First-principles data

HSE predicts that hole-type charge carriers in scheelite-type neodymium arsenate has a peak relaxation-time-normalized power factor at 300 K of 20 ×10¹⁰ W/(m K² s), a peak relaxation-time-normalized power factor at 600 K of 31 ×10¹⁰ W/(m K² s) and a peak relaxation-time-normalized power factor at 900 K of 35 ×10¹⁰ W/(m K² s).

r²SCAN+SOC gives triclinic C11H13NO3S in P-1, #2 a valence-band spin splitting of 0.00 meV, a VB spin-splitting coefficient α of 0.00 eV Å, a conduction band spin-splitting energy of 0.00 meV and a conduction-band spin-splitting coefficient α of 0.00 eV Å.